Calculated properties

chalcopyrite zinc tin arsenide | PBEsol+D3(BJ) | conventional cell volume: 387.8 Å³ | number of formula units Z: 4
Al₂InBN₄ [Cm] | MACE-MPA-0 (machine-learned potential) | cell volume V: 169.0 Å³ | number of formula units Z: 2
RbFeIO6 [P312] | r²SCAN | cell volume (Z = 1): 141.4 Å³ | volume per atom: 15.71 Å³
MoTi₂CrN₄ [R3m] | MACE-MPA-0 (machine-learned potential) | cell volume V (hexagonal axes, 24 atoms): 228.1 Å³
rock-salt scandium monosulfide | PET-MAD-S 1.6 (machine-learned potential) | volume of the unit cell: 141.6 Å³ | number of formula units Z: 4
PtSiO4 [Imma] | r²SCAN | volume of the unit cell (72 atoms): 897.8 Å³ | volume per atom: 12.47 Å³
LaFeC [P4/nmm] | r²SCAN | conventional cell volume (Z = 2): 103.0 Å³
Ca3ZnO4 [P-6m2] | r²SCAN | volume of the conventional unit cell (Z = 1): 122.7 Å³
CuZn₃Fe₄V₄ [I4mm] | GGA-PBEsol | unit-cell volume (24 atoms): 284.7 Å³ | volume per atom: 11.86 Å³
NiThGe [P4/nmm] | r²SCAN | unit cell volume (6 atoms): 120.4 Å³
BiAuO₄ [I4̄] | GGA-PBEsol | cell volume: 190.2 Å³ | number of atoms in the cell: 12
Al₂In₄N₃As₃ [P3m1] | GGA-PBEsol | conventional cell volume (12 atoms): 233.8 Å³ | volume per atom: 19.48 Å³
MoGa₂O₅ [P1̄] | r²SCAN | unit cell volume: 350.1 Å³ | number of atoms in the cell: 32 | volume per atom: 10.94 Å³
Zr₄Sr₂₃RbO₃₂ [Cmmm] | r²SCAN0 | unit cell volume (Z = 2): 2078 Å³ | volume per atom: 17.32 Å³
Bi₂Ba₂O₅ [P2₁/c] | GGA-PBEsol | cell volume V (18 atoms): 331.3 Å³
RhPt3Sb8 [P2/m] | r²SCAN+rVV10 | cell volume: 278.3 Å³ | number of formula units Z: 1
Co₃As [Pm3̄n] | MS-PBEl | cell volume V: 93.07 Å³ | number of formula units Z: 2
CdTl₂F₄ [Pnnm] | r²SCAN | unit-cell volume: 277.3 Å³ | number of formula units Z: 2
CuPd₂Mn [Fm3̄m] | HSE | cell volume (16 atoms): 231.4 Å³
Sn₄C₂O₁₂P₂ [P2₁/c] | r²SCAN | unit cell volume (Z = 2): 619.6 Å³ | volume per atom: 15.49 Å³
B2 CuSc [Pm3̄m] | AM05 | cell volume V (2 atoms): 32.57 Å³
PdBa₆Se₅ [C2/m] | r²SCAN+rVV10 | volume of the unit cell (24 atoms): 857.0 Å³
silicon carbide [P6₃/mmc] | PET-OMat-S+D3(BJ) (machine-learned potential) | unit-cell volume: 60.14 Å³ | number of atoms in the cell: 4
Ru₃OsB₈ [Amm2] | SevenNet-l3i5 (machine-learned potential) | conventional cell volume (Z = 2): 219.7 Å³